1. Mo₂FeB₂ (space group P4/mbm, tetragonal), +2.4% biaxial strain in the (110) plane, other dimensions held: PBEsol spectral reflectance at 589 nm 58.34 %, refractive index at 589 nm 3.560, extinction coefficient k at 589 nm 3.659, refractive index at 193 nm 1.555, extinction coefficient k at 193 nm 2.601
2. Cu₂AlBS₄ (space group C2, monoclinic): HSE06+BSE spectral reflectance at 589 nm 21.27 %, refractive index at 589 nm 2.712
3. CaMoO₃ (space group I4/mcm, tetragonal): vdW-DF2 spectral reflectance at 589 nm 12.67 %, refractive index at 589 nm 0.595, extinction coefficient k at 589 nm 0.426, refractive index at 193 nm 2.303, extinction coefficient k at 193 nm 0.989
4. Ti5Co4Al (space group P4/mmm): PBEsol spectral reflectance at 589 nm 53.76 %, refractive index at 589 nm 3.969, extinction coefficient k at 589 nm 3.105, refractive index at 193 nm 0.992, extinction coefficient k at 193 nm 2.401, softest optical mode frequency at q = 0 (negative if unstable) 64.83 1/cm
5. A15 Nb3Si (space group Pm-3n), -1.2% biaxial strain in the (111) plane: vdW-DF2 spectral reflectance at 589 nm 58.45 %, refractive index at 589 nm 3.797, extinction coefficient k at 589 nm 3.679, refractive index at 193 nm 1.881, extinction coefficient k at 193 nm 2.683
6. MgZn₃Se₂Te₂ (space group Cmmm, orthorhombic), on the lattice of MgCd3Se2Te2: r2SCAN spectral reflectance at 589 nm 38.01 %, refractive index at 589 nm 3.986, extinction coefficient k at 589 nm 0.928, refractive index at 193 nm 1.296, extinction coefficient k at 193 nm 1.759
7. 2H-WTe2 (space group P63/mmc), -1.5% uniaxial strain along [11-20]: HSE06 spectral reflectance at 589 nm 41.54 %, refractive index at 589 nm 4.406, extinction coefficient k at 589 nm 0.960, refractive index at 193 nm 1.618, extinction coefficient k at 193 nm 2.507
8. Cd2HgSSe2 (space group P-3m1): WC spectral reflectance at 589 nm 37.72 %, refractive index at 589 nm 3.925, extinction coefficient k at 589 nm 0.976, refractive index at 193 nm 1.127, extinction coefficient k at 193 nm 1.674
9. Sc₃As₂Se (space group P3̄m1, trigonal): SCAN spectral reflectance at 589 nm 32.64 %, refractive index at 589 nm 3.073, extinction coefficient k at 589 nm 1.288, refractive index at 193 nm 1.850, extinction coefficient k at 193 nm 1.783